First-principles data

[BLYP] SnSi3C [C2/m]: density of states within about 0.4 eV of the Fermi level = 0.295 states/eV per atom